formula  space group  functional  result
Cs₃TaSe₄  I4̄2m, No. 121  DFT (PBEsol)  unit cell volume 788.4 Å³; number of atoms in the cell 16
Ag2TiF6  P-31m  r2SCAN meta-GGA  unit cell volume (9 atoms) 129.9 Å³
Zr2TiO6  I41/amd  r2SCAN meta-GGA  unit cell volume 481.0 Å³; number of atoms in the cell 36
HfZr3Si4  Pm  DFT (PBEsol)  unit cell volume 137.2 Å³; number of atoms in the cell 8; volume per atom 17.15 Å³
CuO  P4₂/mmc, No. 131  PBE+D4  unit cell volume (Z = 2) 44.33 Å³
Ru₃RhGa₄  Pmmm, No. 47  r2SCAN meta-GGA  unit cell volume (Z = 1) 107.8 Å³
Eu₇H₁₂Cl₂  P6̄, No. 174  r2SCAN meta-GGA  unit cell volume (21 atoms) 310.2 Å³; volume per atom 14.77 Å³
CuBeF₅  C2/c, No. 15  r2SCAN meta-GGA  unit cell volume (Z = 4) 310.8 Å³; volume per atom 11.10 Å³
ZrMn₁₁B  P1, No. 1  r2SCAN meta-GGA  unit cell volume 181.6 Å³; number of atoms in the cell 13
Pb₂GeO₄  P1, No. 1  r²SCAN+rVV10  unit cell volume 225.4 Å³; number of atoms in the cell 14
Ni₇MnO₈  Fm3̄m, No. 225  r²SCAN+U  unit cell volume (Z = 4) 599.0 Å³
Ca₂PtIn  P4/mmm, No. 123  TPSS  unit cell volume (Z = 1) 97.46 Å³; volume per atom 24.36 Å³
ScAl7N8  Cm  r²SCAN+rVV10  unit cell volume 346.6 Å³; number of formula units Z 2; volume per atom 10.83 Å³
vacancy-ordered double perovskite Rb2HfCl6  Fm-3m  DFT (PBE)  unit cell volume (36 atoms) 1141 Å³
HfTi₂Nb₄Mo  R3̄m, No. 166  DFT (PBEsol)  unit cell volume (hexagonal axes, Z = 3) 415.2 Å³
Pt₅Ge  C2/m, No. 12  r2SCAN meta-GGA  unit cell volume 367.7 Å³; number of atoms in the cell 24